crystal, space group, functional, remark, result
cubic lanthanum ruthenium antimonide LaRu4Sb12, Im-3, HSE06+D3, perhaps far from converged in the k-mesh, elastic stiffness coefficient c33 249 GPa; elastic stiffness coefficient c44 48.3 GPa; elastic stiffness coefficient c66 48.3 GPa
HfZr3Hg2, P4mm, HISS, -, elastic stiffness coefficient c33 143.1 GPa; elastic stiffness coefficient c44 106.2 GPa; isotropic Poisson ratio (VRH) 0.281; aggregate compressional wave velocity V_P 4.333 km s⁻¹; aggregate shear-wave velocity V_S 2.392 km s⁻¹; elastic-constant Debye temperature T_D 282.3 K
Ta4WMo, P4/mmm, GGA-PBEsol, -, elastic stiffness coefficient c33 340.0 GPa; elastic stiffness coefficient c44 46.90 GPa; Drude plasma energy ħω_p averaged over directions 7.018 eV; unscreened plasma energy in the basal plane 7.633 eV; Drude ħω_p (c-axis component) 5.590 eV; orientation-averaged ρλ product 6.423 10⁻¹⁶ Ω m²
Rh3CuGa4, I4/mmm, r²SCAN, -, elastic stiffness coefficient c33 202.0 GPa; elastic stiffness coefficient c44 80.00 GPa; isotropic Poisson ratio (VRH) 0.343; aggregate compressional wave velocity V_P 5.082 km s⁻¹; aggregate shear-wave velocity V_S 2.484 km s⁻¹; elastic-constant Debye temperature T_D 348.1 K
CaYAg2Ge2, P-3m1, HSE, -, elastic stiffness coefficient c33 71.39 GPa; elastic stiffness coefficient c44 34.76 GPa; isotropic Poisson ratio (VRH) 0.240; aggregate compressional wave velocity V_P 4.310 km s⁻¹; aggregate shear-wave velocity V_S 2.522 km s⁻¹; elastic-constant Debye temperature T_D 297.1 K
Al2W5, R-3m, r²SCAN, -, elastic stiffness coefficient c33 457.1 GPa; elastic stiffness coefficient c44 48.07 GPa; isotropic Poisson ratio (VRH) 0.338; aggregate compressional wave velocity V_P 4.728 km s⁻¹; aggregate shear-wave velocity V_S 2.339 km s⁻¹; elastic-constant Debye temperature T_D 313.0 K
trigonal cesium tin lead antimonide Cs4Sn3PbSb4, P3m1, GGA-PBEsol, -, elastic stiffness coefficient c33 28.75 GPa; elastic stiffness coefficient c44 15.42 GPa; maximum phonon frequency at Γ (simulation cell) 157.9 1/cm; excess enthalpy over a mechanical mixture of P3m1 CsSnSb and P3m1 CsPbSb 0.550 meV atom⁻¹; isotropic Poisson ratio (VRH) 0.276; aggregate compressional wave velocity V_P 2.639 km s⁻¹
L12 Zr3Al, -, AM05, -, elastic stiffness coefficient c33 156 GPa; elastic stiffness coefficient c44 81.4 GPa; elastic stiffness coefficient c66 81.4 GPa